First-principles data

Task: estimate the PBE0 result for Lu17Al6MoO36 [P1] (remark: the magnetic order is undecided).
Answer: total magnetic moment 3.0 μB per formula unit

Task: estimate the PBE result for CoCu intermetallic [C2/m] (remark: another spin order may be lower).
Answer: magnetic moment 1.62 μB/formula unit

Q: What does PBE give for alpha-NaAlH4?
A: The magnetic moment is 0.00 μB/formula unit.

Q: What does r2SCAN+D4 give for NH4GaF4 [I-4c2]?
A: The M_tot per f.u. is 0.00 Bohr magnetons.

Q: What does r2SCAN+rVV10 give for KAlHF3 [Cm]?
A: The net magnetic moment is 0.00 μB per formula unit.

Task: estimate the PBE result for Cs2FeCl4 [I4/mmm] (remark: other calculations of this phase find no net moment).
Answer: net moment 4.00 μB/formula unit

Task: estimate the r2SCAN+U+rVV10 result for the thallium cobalt palladium chloride Tl2CoPdCl6 [P4/mmm].
Answer: total spin moment 0.00 μB/formula unit

Q: What does r2SCAN+rVV10 give for the silver mercury chloride Ag4HgCl8 [P-1]?
A: The total spin moment is 0.00 μB/formula unit.

Q: What does r²SCAN give for GdMg11Si12O35N [Pm] (remark: the magnetic order is undecided)?
A: The total spin moment per formula unit is 7.00 μB.

Q: What does PBEsol give for cubic perovskite MgCoH3?
A: The net moment is 0.00 μB/formula unit.

Q: What does HSEsol give for B2 RuGa?
A: The magnetic moment per formula unit is 0.23 μB.

Q: What does PBEsol give for Mn2CrSiS6 [R3] (remark: another spin order may be lower)?
A: The total magnetic moment per formula unit is 6.0 μB.

Q: What does rev-vdW-DF2 give for Ta2CTe2 [P-3m1]?
A: The magnetic moment is 0.00 μB per formula unit.

Q: What does r²SCAN give for CaPr2Ni2 intermetallic [P4/mbm] (remark: 4f moments left out)?
A: The net moment per formula unit is 0.00 μB.

Task: estimate the PBEsol result for K2AgCoF6 [Fm-3m] (remark: other calculations of this phase find no net moment).
Answer: net moment 3.35 μB/formula unit

Q: What does r²SCAN give for the cadmium zinc oxide CdZn2O3 [Cmc21]?
A: The net magnetic moment is 0.00 μB per formula unit.

Task: estimate the PBE result for L12 La3In [Pm-3m].
Answer: M_tot per f.u. 0.00 Bohr magnetons

Task: estimate the HSE06+D3 result for the indium arsenide InAs.
Answer: net moment 0.00 μB/formula unit

Q: What does r2SCAN+U give for the lithium cobalt oxide LiCo2O4 [P2/m]?
A: The net moment is 0.00 μB/formula unit.

Task: estimate the r²SCAN result for the cesium scandium selenide CsSc6Se8 [P2/m] (remark: the magnetic order is undecided).
Answer: total magnetic moment per formula unit 0.42 μB

Q: What does r2SCAN+rVV10 give for AgSe2Cl6 [P-1]?
A: The M_tot per f.u. is 0.00 Bohr magnetons.

Q: What does r²SCAN give for La3Ru7 intermetallic [P321]?
A: The net magnetic moment is 0.00 μB per formula unit.

Task: estimate the PBEsol result for RuCu4Ag4 [I4/mmm] (remark: another spin order may be lower).
Answer: total spin moment 0.74 μB/formula unit

Q: What does r²SCAN give for the yttrium manganese oxide YMn2O4 [R3m]?
A: The total spin moment is 0.00 μB/formula unit.